{"formula": "Mg2InRu3Ir3Sn3", "sg": "Imm2", "xc": "rMS-RPBEl", "remark": "doubtful: it includes the strain energy of another functional's geometry", "alloy formation enthalpy from the F-43m parent compounds MgRuIrSn and InRuIrSn [meV per atom]": -31.04}